{"formula": "Sn3TeSe5", "sg": "R3", "case": "on the lattice of Pt3TeSe5", "xc": "MGGAC", "density of states within about 0.2 eV of the Fermi level [states/eV per atom]": 0.094}
{"formula": "PtIrCu2Al2", "sg": "Fmm2", "xc": "optB88-vdW", "density of states within about 0.2 eV of the Fermi level [states/eV per atom]": 0.483}
{"formula": "Cu2Al7", "sg": "P-31m", "xc": "HISS", "remark": "doubtful", "density of states within about 0.2 eV of the Fermi level [states/eV per atom]": 0.250}
{"formula": "D022 NbAl3", "sg": "I4/mmm", "case": "(100) surface, 7.6 Å film", "xc": "DFT-PBEsol", "density of states within about 0.2 eV of the Fermi level [states/eV per atom]": 0.598}
{"formula": "Hf2V2CN2", "sg": "Imm2", "case": "at the lattice parameters of Hf2Nb2CN2", "xc": "DFT-PBEsol", "density of states within about 0.2 eV of the Fermi level [states/eV per atom]": 0.612}
{"formula": "body-centered cubic elemental tantalum", "case": "+1% biaxial (111) strain at constant perpendicular cell length", "xc": "DFT-PBEsol", "density of states within about 0.2 eV of the Fermi level [states/eV per atom]": 1.364, "mean Fermi velocity [10⁵ m/s]": 5.901, "energy relative to the unstrained cell [meV/atom]": 5.272, "mean in-plane stress, positive in tension [GPa]": 4.377}
{"formula": "La2YO2", "sg": "I4/mmm", "xc": "optPBE-vdW", "density of states within about 0.2 eV of the Fermi level [states/eV per atom]": 1.276}
{"formula": "MnCuZn6", "sg": "P4/mmm", "xc": "DFT (LDA)", "density of states within about 0.2 eV of the Fermi level [states/eV per atom]": 0.380, "spin polarisation near the Fermi level [%]": -25.43, "largest spin moment on one atom [μB]": 2.717}
{"formula": "NbMo2Si6", "sg": "C222", "case": "+1% biaxial strain parallel to (001)", "xc": "r2SCAN+rVV10", "density of states within about 0.2 eV of the Fermi level [states/eV per atom]": 0.262, "energy relative to the unstrained cell [meV/atom]": 3.736, "mean in-plane stress, positive in tension [GPa]": 4.221}
{"formula": "LiGeP2", "sg": "I-42d", "xc": "r2SCAN+SOC", "density of states within about 0.2 eV of the Fermi level [states/eV per atom]": 0.721}
{"formula": "ZrTiIr6", "sg": "P4/mmm", "xc": "DFT-PBEsol", "density of states within about 0.2 eV of the Fermi level [states/eV per atom]": 0.707, "shear modulus (Hill average) [GPa]": 169.9, "Young's modulus (Hill average) [GPa]": 431.0, "elastic constant C11 [GPa]": 564.9, "elastic constant C12 [GPa]": 118.9, "elastic constant C13 [GPa]": 240.8}
{"formula": "Co4AgAl5", "sg": "P4/mmm", "case": "(110)-oriented surface, 6.0-Å-thick slab", "xc": "SG4", "density of states within about 0.2 eV of the Fermi level [states/eV per atom]": 0.804}
{"formula": "palladium monoselenide", "sg": "R-3m", "xc": "optB88-vdW", "density of states within about 0.2 eV of the Fermi level [states/eV per atom]": 0.621, "mean Fermi velocity [10⁵ m/s]": 5.891}
{"formula": "Ba4CaAg", "sg": "P4/mmm", "case": "(110)-oriented surface, 8.7-Å-thick slab", "xc": "DFT-HSE06", "density of states within about 0.2 eV of the Fermi level [states/eV per atom]": 1.163}
{"formula": "Zr6FeCo5", "sg": "Cmmm", "case": "(010) surface, 13.3 Å film", "xc": "DFT-PBEsol", "density of states within about 0.2 eV of the Fermi level [states/eV per atom]": 0.870, "spin polarisation near the Fermi level [%]": 12.58, "largest spin moment on one atom [μB]": 0.824}
{"formula": "WSi", "sg": "P4/nmm", "case": "+2% strain applied along the [100] axis", "xc": "DFT (LDA)", "density of states within about 0.2 eV of the Fermi level [states/eV per atom]": 0.262, "mean Fermi velocity [10⁵ m/s]": 4.602, "energy relative to the unstrained cell [meV/atom]": 4.930, "uniaxial stress, positive in tension [GPa]": 5.683}
{"formula": "Y2Co3NiSi4", "sg": "C222", "xc": "DFT-PBEsol", "remark": "doubtful", "density of states within about 0.2 eV of the Fermi level [states/eV per atom]": 0.709}
{"formula": "MnNi2Al3", "sg": "P4/mmm", "case": "(110)-oriented surface, 5.9-Å-thick slab", "xc": "DFT-HSE06", "density of states within about 0.2 eV of the Fermi level [states/eV per atom]": 0.349, "spin polarisation near the Fermi level [%]": -23.42, "largest spin moment on one atom [μB]": 3.962}
{"formula": "SrZnSi3", "sg": "I4mm", "xc": "r2SCAN+SOC", "density of states within about 0.2 eV of the Fermi level [states/eV per atom]": 0.279}
{"formula": "MoRu4Co3", "sg": "Cmm2", "case": "under an applied pressure of 1.5 GPa", "xc": "DFT-PBEsol", "density of states within about 0.2 eV of the Fermi level [states/eV per atom]": 1.156, "spin polarisation near the Fermi level [%]": 3.65, "largest spin moment on one atom [μB]": 0.545}
{"formula": "HfZn2Ge", "sg": "P4/mmm", "xc": "LDA (VWN)", "density of states within about 0.2 eV of the Fermi level [states/eV per atom]": 0.369, "mean Fermi velocity [10⁵ m/s]": 7.106}
{"formula": "vanadium metal", "sg": "Im-3m", "case": "initially R-3m", "xc": "GAM", "density of states within about 0.2 eV of the Fermi level [states/eV per atom]": 1.831, "mean Fermi velocity [10⁵ m/s]": 3.733, "energy relative to the bcc structure [meV/atom]": 0.24}
{"formula": "Fr2ZnF5", "sg": "P4/mmm", "case": "-1% strain applied along the [110] axis", "xc": "r2SCAN+SOC", "remark": "doubtful: the average over energy may be far from the value at the Fermi level itself, and can even change the other way", "density of states within about 0.2 eV of the Fermi level [states/eV per atom]": 0.887}
{"formula": "RhPd2Pt2", "sg": "C2/m", "xc": "SCAN+rVV10", "density of states within about 0.2 eV of the Fermi level [states/eV per atom]": 1.734}
{"formula": "RuPtAl2", "sg": "P4/mmm", "xc": "DFT-r2SCAN", "density of states within about 0.2 eV of the Fermi level [states/eV per atom]": 0.149}
{"formula": "Ti2Mo2Rh", "sg": "I4/mmm", "case": "(110)-oriented surface, 4.4-Å-thick slab", "xc": "DFT-PBEsol", "density of states within about 0.2 eV of the Fermi level [states/eV per atom]": 1.329}
{"formula": "Pb2CaAsBr2Cl", "sg": "P4/mmm", "case": "at the lattice parameters of Pb2CaSbBr2Cl", "xc": "OFR2", "density of states within about 0.2 eV of the Fermi level [states/eV per atom]": 0.089}
{"formula": "WAg2Ni", "sg": "Pmmm", "xc": "HSEsol+SOC", "density of states within about 0.2 eV of the Fermi level [states/eV per atom]": 0.529, "mean Fermi velocity [10⁵ m/s]": 4.009}
{"formula": "Nb4WSi3", "sg": "I4/mcm", "case": "(101)-oriented surface, 6.7-Å-thick slab", "xc": "DFT-HSE06", "density of states within about 0.2 eV of the Fermi level [states/eV per atom]": 0.454}
{"formula": "Ca2Zn3Ge", "sg": "Pmc2_1", "case": "(010)-oriented surface, 7.7-Å-thick slab", "xc": "DFT-HSE06", "remark": "doubtful", "density of states within about 0.2 eV of the Fermi level [states/eV per atom]": 0.470}
{"formula": "Mg2RhAl3", "sg": "R-3m", "xc": "r2SCAN+SOC", "density of states within about 0.2 eV of the Fermi level [states/eV per atom]": 0.304}
{"formula": "HfNbCN", "sg": "Pmma", "xc": "OFR2", "density of states within about 0.2 eV of the Fermi level [states/eV per atom]": 0.302}